Computed values

Formula, Symmetry, Method, Remark, Result
Ga3AsBi2, "P4/mmm, No. 123", r2SCAN meta-GGA, -, unit cell volume 139.5 Å³; number of atoms in the cell 6
CaHfN2, R-3m, DFT (PBEsol), -, volume of the unit cell (hexagonal axes) 188.0 Å³; number of atoms in the cell 12; volume per atom 15.66 Å³
Ti5FeN6 (titanium iron nitride), "C2/m, No. 12", DFT (PBEsol), not the ground state, conventional cell volume (Z = 2) 222.0 Å³
Ga2Al2SbAs3, "Pmm2, No. 25", HSE06 hybrid DFT, -, conventional cell volume (8 atoms) 195.3 Å³
manganese(II) chromate, "Cmcm, No. 63", PBE+U, -, conventional cell volume (Z = 4) 326.6 Å³
CoPtGeSi, "Pmc21, No. 26", DFT (PBE), -, volume of the unit cell 114.2 Å³; number of formula units Z 2; volume per atom 14.28 Å³
Mg2Cu3Zn intermetallic, "P63/mmc, No. 194", r2SCAN meta-GGA, -, conventional cell volume 172.3 Å³; number of atoms in the cell 12; volume per atom 14.36 Å³
Rh4Pt4In, I4/mmm, r2SCAN meta-GGA, -, volume of the conventional unit cell (Z = 2) 270.0 Å³